Computed values

Task: estimate the DFT (r2SCAN) result for the 155Gd Mössbauer resonance in gadolinium aluminum germanide (Gd2Al3Ge4) (Cmce, no. 64).
Answer: Gd isomer shift relative to the SmPd3 source 0.61 mm/s, Gd quadrupole coupling constant 1.05 mm/s, EFG V_zz (Gd) 2.40 ×10²¹ V/m² and gadolinium electric field gradient (EFG) asymmetry parameter 0.76

Task: estimate the DFT (r2SCAN) result for BeSeO3·H2O (P2_12_12_1, no. 19).
Answer: highest polar LO phonon frequency 3409 cm-1

Task: estimate the DFT (r2SCAN) result for NbNiRuIr (Pmmm).
Answer: Ir 5d electron count per atom (filled states) 7.9 and Ir 5d-band center vs. E_F (occupied states) -3.58 eV

Q: What does r2SCAN+rVV10 give for SiGe(110) covered by Ag2SO4(011)?
A: The work of separation W_sep is 1.51 J m-2, the smallest cross-interface atomic separation is 1.77 Å and the interfacial dipole is -1.22 eV.

Task: estimate the r2SCAN+rVV10 result for Cs2TiCl6 (Fm-3m).
Answer: Cs 5p electron count per atom (filled states) 6.0, centroid of the occupied Cs 5p PDOS (E_VBM = 0) -5.71 eV, Ti 3d electron count per atom (filled states) 2.4, Cl 3p electron count per atom (filled states) 5.5 and centroid of the occupied Cl 3p PDOS (E_VBM = 0) -1.34 eV

Q: What does DFT (r2SCAN) give for intermetallic Zr5CuIn3 (P-62m, no. 189) (remark: has imaginary modes; without LO-TO splitting)?
A: The highest Γ-point phonon frequency is 203 cm-1.

Q: What does RPA@r2SCAN give for intermetallic TiRu2Ni (P4/mmm, no. 123)?
A: The E_f is -0.27 eV atom⁻¹.

Q: What does DFT (r2SCAN) give for CaAg3O(PO4)3 (P21/m)?
A: The total magnetic moment per atom is 0.01 μB per atom.

Task: estimate the DFT (r2SCAN) result for CaCu4Al (Cmmm).
Answer: Cu 3d electron count per atom (filled states) 9.8, Cu 3d-band center vs. E_F (occupied states) -3.22 eV, Al 3p electron count per atom (filled states) 3.0 and Al 3p-band center vs. E_F (occupied states) -3.08 eV

Q: What does r2SCAN with HSE06 band edges give for interstitial N in InGa3N4 (Cm)?
A: The transition level ε(2+/1+) measured down from the CBM is 1.87 eV, the transition level ε(1+/0) measured from the VBM is 1.75 eV and the transition level ε(1+/0) measured down from the CBM is 0.44 eV.

Q: What does DFT (r2SCAN) give for intermetallic La2NiPd4Ga3 (P-4m2, no. 115)?
A: The maximum ρλ over the transport axes is 27.2 ×10⁻¹⁶ Ω m².

Q: What does DFT (r2SCAN) give for lithium strontium calcium antimonide (Li4Sr2CaSb4) (Immm, no. 71)?
A: The volume is 25.1 Å^3/atom.

Q: What does DFT (r2SCAN) give for ordered Rb3Au2Br0.5Cl0.5 (I4/mmm, no. 139)?
A: The volume is 34.0 Å^3/atom.

Task: estimate the DFT-PBEsol result for niobium tungsten silicide (Nb2WSi6) (C222, no. 21) (on the lattice of V2WSi6) (remark: without LO-TO splitting).
Answer: highest Γ-point phonon frequency 477 cm-1

Task: estimate the PET-OMAD-S+D3(BJ) (machine-learned potential) result for Au2ZnSiS4 (Pmn2_1, no. 31) (-1.2% biaxial strain in the (001) plane) (remark: without LO-TO splitting).
Answer: highest Γ-point phonon frequency 538 cm-1

Q: What does DFT (r2SCAN) give for LaSnSbO6 (P312, no. 149)?
A: The single-crystal elastic constant C11 is 261 GPa, the single-crystal elastic constant C12 is 129 GPa, the single-crystal elastic constant C13 is 93.8 GPa, the single-crystal elastic constant C33 is 162 GPa, the single-crystal elastic constant C44 is 59.6 GPa and the single-crystal elastic constant C15 is 21.3 GPa.

Task: estimate the PBEsol on HSE06 bands + spin-orbit coupling result for ZrAuAl (F-43m) (+1% biaxial strain in the (001) plane).
Answer: spherically averaged electron mobility μ_n (300 K) 435.4 cm²/(V s), 300 K electron mobility averaged within the strain plane 443.5 cm²/(V s), μ_e,⊥(300 K) along the strain-plane normal 419.3 cm²/(V s), orientation-averaged mobility of holes at 300 K 886.1 cm²/(V s), mean in-plane hole mobility at 300 K (plane of strain) 789.2 cm²/(V s) and out-of-plane hole mobility at 300 K (normal to the strain plane) 1080 cm²/(V s)

Task: estimate the PET-OMAD-S (machine-learned potential) result for platinum germanide (PtGe2) (Pnnm, no. 58) (+2% biaxial strain in the (001) plane, other dimensions held) (remark: without LO-TO splitting).
Answer: highest Γ-point phonon frequency 220 cm-1

Q: What does r2SCAN with HSE06 band edges give for a native Te interstitial (Te_i) in copper titanium telluride (Cu2TiTe3) (C2/m, no. 12) (in the growth that favours it most) (remark: further charges may be stable)?
A: The midgap formation energy is 2.10 eV.

Task: estimate the r2SCAN+rVV10 result for 1L-HfSSe/1L-PtTe2 (remark: unreliable, as it has next to no gap).
Answer: interface binding energy 14.4 meV/Å^2, interlayer spacing 3.58 Å and interfacial dipole 0.262 eV

Task: estimate the r2SCAN+rVV10 result for W(110) in contact with Sr-terminated SrHfO3(010) (remark: this method failed a lab check: a work of adhesion's change between two substrates).
Answer: work of separation W_sep 1.21 J m-2, interfacial work of adhesion (bounded above by 2γ of the metal) 1.21 J m-2 and Young–Dupré contact angle 134 deg

Task: estimate the PET-OMat-S (machine-learned potential) result for L12 Fe3Ga (Pm-3m) (+4.5% shear strain between [001] and [110]) (remark: without LO-TO splitting).
Answer: highest Γ-point phonon frequency 289 cm-1

Task: estimate the DFT (r2SCAN) result for PdTiTeO6 (P-31c, no. 163) (at 600 K).
Answer: frequency at 50% cumulative lattice thermal conductivity for 100 nm grains 75 cm-1 and frequency at 90% cumulative lattice thermal conductivity for 100 nm grains 225 cm-1

Task: estimate the HSE12s result for magnesium indium vanadium chloride (MgInVCl6) (P312, no. 149).
Answer: largest local spin magnetic moment μ_spin 2.430 Bohr magnetons